{"compound": "Cr/Si(110) interface", "method": "DFT (r2SCAN)", "interface energy [J/m²]": 0.901}
{"compound": "Ag2HgGeS4", "space_group": "I-42m", "system": "Sb on Ge's site, in the growth that favours it most", "method": "r²SCAN with HSE06 band edges", "formation energy with Fermi level at valence band top (charge +1) [eV]": -0.21, "formation energy with Fermi level at valence band top (charge 0) [eV]": 0.93, "formation energy with Fermi level at valence band top (charge -1) [eV]": 2.26}
{"compound": "Ti25Mo5N29", "space_group": "P4", "system": "neutral N vacancy", "method": "DFT (r2SCAN)", "change of the net moment by a vacancy [μB]": 0.00}
{"compound": "cubic Ag6LiPd", "space_group": "Fm-3m, cubic", "system": "(111) facet", "method": "DFT (r2SCAN)", "surface energy [J/m2]": 0.94}